Simulation summary

tungsten carbide (11-20) [P-6m2] on a cadmium metaarsenate (10-10) [P-31m] substrate by r2SCAN+rVV10 (remark: this method failed a lab check: work of separation) => work of separation per unit area 3.45 J/m2
CaCd4Zn2 (I4/mmm) by MACE-MPA-0 (machine-learned potential) => wavenumber of the lowest-lying optical phonon at the Brillouin zone centre (negative if imaginary) 25.70 cm⁻¹
ScMgIr (P-62m, no. 189) by r²SCAN => ρ × λ (worst axis) 19.6 ×10⁻¹⁶ Ω m²
TiTa4W5 (P4/mmm, no. 123) by r²SCAN => color coordinate L* 75, a* value 3, b* value 0.00, CIE 1976 a,b chroma 3
antifluorite Mg2Ge (Fm-3m) by r²SCAN => most intense Raman peak 262 cm⁻¹, percent of the area under the Raman spectrum due to the strongest band 100, Raman scattering efficiency of the most intense mode 130 ×10⁻⁹ per cm per sr, Raman efficiency (total) 130 ×10⁻⁹ per cm per sr, average ion-clamped dielectric constant 13.03 [experiment: electronic permittivity = 13.9]
MgSnTe2 (R-3m) by PET-OMAD-S (machine-learned potential) => E_form -0.55 eV/atom
BaAu(SeO3)2 (C2/c, no. 15) by r²SCAN => B/G 2.94, longitudinal sound velocity 3.16 km/s, transverse sound velocity 1.53 km/s, vm 1.72 km/s, characteristic Debye temperature Θ 196 K, minimum lattice thermal conductivity 0.51 W m-1 K-1
SrCu4Sn2 (I4/mcm, no. 140) by r²SCAN => plasma frequency ωp 4.81 eV, r.m.s. Fermi speed 7.77 ×10⁵ m/s, resistivity–mean free path product (ρλ) 17.4 ×10⁻¹⁶ Ω m², minimum unscreened plasma frequency 4.70 eV, maximum plasma energy ħω_p 5.02 eV, ρ × λ (best axis) 16.2 ×10⁻¹⁶ Ω m²